formula & space group & functional & result \\
\hline
CsCl-type AgMg & - & PBE+SOC & cell volume 37.41 Å³; number of formula units Z 1 \\
FeCaO$_{2}$ & R$\bar{3}$m, rhombohedral & r2SCAN+U & conventional cell volume (hexagonal axes) 140.9 Å³; number of formula units Z 3 \\
SnCd$_{4}$GeO$_{8}$ & C2/m, monoclinic & r2SCAN+D3(BJ) & unit cell volume 369.5 Å³; number of formula units Z 2 \\
In3Ga2Te5 & I4/mmm & PET-OMAD-S (machine-learned potential) & unit cell volume (20 atoms) 545.9 Å³ \\